PBEsol run on GaIn3P2As2 on AlGaAsSb at −0.9% strain, cation first finished: unsigned barrier strain = 0.442 %
PBEsol run on AlGaIn2As4/AlGaAsSb (cation first, ε = +0% in AlGaAsSb) finished: unsigned barrier strain = 0.408 %